Computed values

## Mg2Rh3Al (#65)
DFT-r2SCAN results
elastic constant C11: 269 GPa
elastic constant C12: 82.7 GPa
elastic constant C13: 97.8 GPa
elastic constant C22: 267 GPa
elastic constant C23: 104 GPa
elastic constant C33: 260 GPa

## La4FeOS6 (#8)
DFT-r2SCAN results
elastic constant C11: 108 GPa
elastic constant C12: 58.6 GPa
elastic constant C13: 42.0 GPa
elastic constant C22: 113 GPa
elastic constant C23: 44.6 GPa
elastic constant C33: 113 GPa

## Ag3Hg2In3Te8 (#81)
r2SCAN+rVV10 results
elastic constant C16: 0.0 GPa

## Ca3Ni2Sn3 (#63)
DFT-r2SCAN results
elastic constant C11: 112 GPa
elastic constant C12: 40.5 GPa
elastic constant C13: 47.8 GPa
elastic constant C22: 81.8 GPa
elastic constant C23: 38.1 GPa
elastic constant C33: 101 GPa

## Ti6CrIr5 (#65)
DFT-r2SCAN results
elastic constant C44: 93.1 GPa
elastic constant C55: 93.5 GPa
elastic constant C66: 121 GPa

## LuFe2O4 (#12)
r2SCAN+U results
elastic constant C46: -5.6 GPa

## Sr3Ca3As4P2 (#189)
r2SCAN+rVV10 results
elastic constant C11: 87.9 GPa
elastic constant C12: 33.6 GPa
elastic constant C13: 27.3 GPa
elastic constant C33: 96.5 GPa
elastic constant C44: 31.4 GPa

## Hf3ZrBi2P2 (P3m1)
DFT-r2SCAN results
elastic constant C11: 181 GPa
elastic constant C12: 73.6 GPa
elastic constant C13: 89.6 GPa
elastic constant C33: 200 GPa
elastic constant C44: 104 GPa
elastic constant C14: 0.9 GPa

## W3RhB3 (Cmcm)
DFT-r2SCAN results
elastic constant C44: 205 GPa
elastic constant C55: 230 GPa
elastic constant C66: 231 GPa

## SbP2 (#12)
r2SCAN+rVV10 results
elastic constant C46: -6.4 GPa

## Cr6CN3 (P1)
DFT-r2SCAN results
elastic constant C45: 16.3 GPa
elastic constant C46: 2.3 GPa
elastic constant C56: -24.4 GPa

## C14H15NO3S (P21)
r2SCAN+rVV10 results
elastic constant C46: -0.4 GPa